Calculated properties

compound; space group; case; functional; result
Y2CuGa12; P4/nbm; -; r2SCAN; "first-neighbor distance r(Ga–Ga) 2.41 angstrom; NN Cu–Ga separation 2.50 angstrom; NN Y–Ga separation 3.11 angstrom"
AgAuNb4Br4F24; P-1; (102) surface; r2SCAN+rVV10; surface energy 0.15 J/m2
ScCoRu; Imma; -; r2SCAN; "shear modulus of elasticity 53.3 GPa; Young's modulus (Y) 144 GPa; ν 0.35; density ρ 7.54 g/cm³; modulus of hydrostatic compression 157 GPa; Ranganathan–Ostoja-Starzewski anisotropy index 0.87"
I4/mmm Th2N2Te(103) on C2 BaTi2O5(10-1); -; -; r2SCAN+rVV10; "work of separation per unit area 1.74 J/m2; minimum distance across the interface d_min 1.90 angstrom; interfacial dipole 0.104 eV"